At the HSE06 + SOC level, electrons in Ba2Ga2SiO7 in P21 shows a Seebeck coefficient at 300 K (doping 1e+18 per cm³) of -379 μV/K, a Seebeck coefficient at 300 K (doping 1e+19 per cm³) of -191 μV/K and a Seebeck coefficient at 300 K (doping 1e+20 per cm³) of -57 μV/K.
According to r²SCAN + SOC, CsHgAsSe3 in P21/c has a valence spin splitting of 0.00 meV, a valence spin splitting coefficient α of 0.00 eV Å, a conduction spin splitting of 0.00 meV and a conduction spin splitting coefficient α of 0.00 eV Å.
According to r²SCAN, TlPmMo₂O₈ in P4/nnc, No. 126 (remark: 4f levels left out) has a theoretical band gap of 3.8 eV.
At the HSE level, MgIrLi₂ in I4/mmm, No. 139 shows a formation energy of -0.1 eV per atom.
At the r²SCAN+U level, CdFe₂SnO₆ in Pbcm, No. 57 shows a bulk modulus of 181 GPa.
According to r²SCAN, La₂Rh₃PtGa₄ in P4̄m2, No. 115 has a colour CIELAB (L*) of 78, a colour CIELAB (a*) of -4, a colour CIELAB (b*) of -1 and a colour CIELAB (C*) of 4.
At the r²SCAN level, Ba₂Pd₄InSn in P3̄m1, No. 164 shows a field gradient Vzz (Ba) of -13.9 ×10²¹ V/m², a field gradient's asymmetry (Ba) of 0.00, a quadrupole coupling size (Ba) of 79.2 MHz, a highest NQR line (Ba) of 39.6 MHz, a field gradient Vzz (In) of 19.8 ×10²¹ V/m² and a field gradient's asymmetry (In) of 0.00.
At the r²SCAN level, U₄Tc₇Si₆ in Im3̄m, No. 229 shows a density of 10.88 g/cm³, an energy above competing phases of -78 meV/atom, a cohesive energy of 6.11 eV/atom and a states at Fermi level of 0.49 per eV per atom.
In experiments on Gd2O3 (Ia-3), the band gap is 5.6 eV. According to HSE, cubic Gd₂O₃ has a theoretical band gap of 5.2 eV.
According to r²SCAN, In₃Al₃Sb₂As₄ in P3m1, No. 156 (-3% (112̄0) biaxial strain) has a volume of 27 Å³ per atom.
According to r²SCAN, Hg2MoO3(SeO3) in Pbcm has an electron density of states mass of 1.6 m_e, an effective density of conduction states at 300 K of 4.9e+19 per cm³, a distance to the next conduction band of 0.00 eV, a hole mass of 2.5 m_e, a hole density of states mass of 4.4 m_e and an effective density of valence states at 300 K of 2.3e+20 per cm³.
According to r²SCAN+rVV10, monoclinic HfO₂ (111̄)/monoclinic YTaO₄ (111̄) has a work of separation of 2.38 J/m², a shortest distance across of 1.91 Å and an interface dipole of 0.176 eV.